DFT results

[PET-MAD-S 1.6 (machine-learned potential)] PdRb2F3Cl in Amm2, no. 38: unit-cell volume = 311.0 Å³, number of formula units Z = 2
[PET-OMAD-S (machine-learned potential)] Li-Ag compound LiAg3 in I4/mmm, no. 139: cell volume V = 127.9 Å³, number of formula units Z = 2